NiPt5 (space group C2/m) by r2SCAN -> principal component of the electric field gradient at the nickel site -3.48 ×10²¹ V/m², magnitude of CQ(Ni) 13.6 MHz, highest ν_NQR(Ni) 6.82 MHz
Ca3Ga2As4 (space group C2/c) by r2SCAN -> principal component of the electric field gradient at the gallium site 1.84 ×10²¹ V/m², asymmetry parameter η of the Ga EFG tensor 0.82, magnitude of CQ(Ga) 7.63 MHz, highest ν_NQR(Ga) 4.22 MHz